Compound	Symmetry	Case	Functional	Result
MgZrO3	R-3	at 300 K	r²SCAN	lattice thermal conductivity along the a axis 8.7 W/m-K; lattice thermal conductivity along the b axis 8.7 W/m-K; lattice part of the thermal conductivity along c 8.9 W/m-K
Ac2(CN2)S2	C2/m	at 300 kelvin	r²SCAN	lattice thermal conductivity along the a axis 7.6 W/m-K; lattice thermal conductivity along the b axis 6.3 W/m-K; lattice part of the thermal conductivity along c 6.3 W/m-K
Ba2Zr3S8	C2/m	at 600 kelvin	r2SCAN+rVV10	κph 1.3 W/m-K; κ_lat without phonon-isotope scattering 1.3 W/m-K; polycrystalline lattice thermal conductivity (100 nm grain size) 1.1 W/m-K; lattice thermal diffusivity αL 0.90 mm²/s; isochoric heat capacity per unit volume 1.48 MJ/(m³ K); heat-capacity-weighted phonon–phonon linewidth in per cent of frequency 6.1
Mg14NiMnO16	P4/mmm	at 600 kelvin	r2SCAN+U	κph 13 W/m-K; κ_lat without phonon-isotope scattering 13 W/m-K; polycrystalline lattice thermal conductivity (100 nm grain size) 7.8 W/m-K; lattice thermal diffusivity αL 3.2 mm²/s; isochoric heat capacity per unit volume 4.08 MJ/(m³ K); heat-capacity-weighted phonon–phonon linewidth in per cent of frequency 2.3
NaNbO2F2	P2_1/c	at 300 kelvin	r²SCAN	κph 2.2 W/m-K; κ_lat without phonon-isotope scattering 2.2 W/m-K; polycrystalline lattice thermal conductivity (100 nm grain size) 2.0 W/m-K; lattice thermal diffusivity αL 0.86 mm²/s; isochoric heat capacity per unit volume 2.53 MJ/(m³ K); heat-capacity-weighted phonon–phonon linewidth in per cent of frequency 4.3
LiInMo3O8	P3m1	at 600 kelvin	r2SCAN+U	lattice thermal conductivity along the a axis 8.6 W/m-K; lattice thermal conductivity along the b axis 8.6 W/m-K; lattice part of the thermal conductivity along c 4.7 W/m-K
Ca2GaRhO5	Cmc2_1	at 300 kelvin	r²SCAN	lattice thermal conductivity along the a axis 13 W/m-K; lattice thermal conductivity along the b axis 3.8 W/m-K; lattice part of the thermal conductivity along c 3.8 W/m-K
Mg3ZnO4	Cm	at 300 kelvin	r²SCAN	lattice thermal conductivity along the a axis 32 W/m-K; lattice thermal conductivity along the b axis 41 W/m-K; lattice part of the thermal conductivity along c 31 W/m-K
RbNa2AuO2	Pnnm	at 300 kelvin	r²SCAN	lattice thermal conductivity along the a axis 1.9 W/m-K; lattice thermal conductivity along the b axis 1.8 W/m-K; lattice part of the thermal conductivity along c 2.2 W/m-K
TiTaV2O6	P1	at 300 kelvin	r2SCAN+U	κph 12 W/m-K; κ_lat without phonon-isotope scattering 12 W/m-K; polycrystalline lattice thermal conductivity (100 nm grain size) 6.5 W/m-K; lattice thermal diffusivity αL 4.3 mm²/s; isochoric heat capacity per unit volume 2.88 MJ/(m³ K); heat-capacity-weighted phonon–phonon linewidth in per cent of frequency 1.3
AlRuO4	P2_1/c	at 300 kelvin	r²SCAN	lattice thermal conductivity along the a axis 24 W/m-K; lattice thermal conductivity along the b axis 23 W/m-K; lattice part of the thermal conductivity along c 29 W/m-K
EuSnTeO6	P312	at 300 kelvin	r²SCAN	κph 5.6 W/m-K; κ_lat without phonon-isotope scattering 5.6 W/m-K; polycrystalline lattice thermal conductivity (100 nm grain size) 3.9 W/m-K; lattice thermal diffusivity αL 2.5 mm²/s; isochoric heat capacity per unit volume 2.24 MJ/(m³ K); heat-capacity-weighted phonon–phonon linewidth in per cent of frequency 1.9